According to r²SCAN+U, SrMg4Fe3P16O48 in P-1 has a unit cell volume of 897.1 Å³ and a number of formula units Z of 1. According to HSE12+SOC, Mg4ZnGa in P4/mmm has a unit cell volume of 120.8 Å³, a number of atoms in the cell of 6 and a volume per atom of 20.14 Å³. At the r2SCAN level, Sr3Ga in Fm-3m shows a unit cell volume (Z = 4) of 604.3 Å³. At the TM level, HfNb2TiC4 in P2/m shows a unit cell volume of 89.22 Å³ and a number of formula units Z of 1. According to r2SCAN, Sn4As3 in R-3m has a unit cell volume (hexagonal axes, Z = 3) of 533.0 Å³ and a volume per atom of 25.38 Å³. According to HSE06, ZrTaC2 in P-3m1 has a unit cell volume (Z = 3) of 142.6 Å³. According to r2SCAN, Mg2PbSe2Te in Cmc21 has a unit cell volume of 758.4 Å³ and a number of formula units Z of 4. According to r²SCAN+U, MnTa3O5 in P-1 has a unit cell volume of 222.7 Å³ and a number of formula units Z of 2. At the r2SCAN level, CuAm2(SO4)2(TeO3)2 in P-1 shows a unit cell volume of 295.3 Å³, a number of formula units Z of 1 and a volume per atom of 14.06 Å³. At the r2SCAN level, Ba2PbUO6 in Fm-3m shows a unit cell volume (40 atoms) of 719.8 Å³. At the r2SCAN level, Pd3PtSi2 in Pmc21 shows a unit cell volume (12 atoms) of 171.1 Å³. At the r²SCAN+D3(BJ)-ATM level, PtTiNb2S8 in P3m1 shows a unit cell volume of 234.6 Å³ and a number of atoms in the cell of 12. According to r²SCAN+rVV10, Al2SnS4 in I4 has a unit cell volume (14 atoms) of 319.9 Å³. According to r²SCAN+rVV10, C15H10N2S in P-1 has a unit cell volume of 575.7 Å³ and a number of formula units Z of 2. According to r²SCAN+U, ordered CuGa0.25Al1.75O4 in P2/m has a unit cell volume of 264.6 Å³ and a number of atoms in the cell of 28. According to LDA, O3-NaTiO2 has a unit cell volume (hexagonal axes) of 119.2 Å³ and a number of atoms in the cell of 12.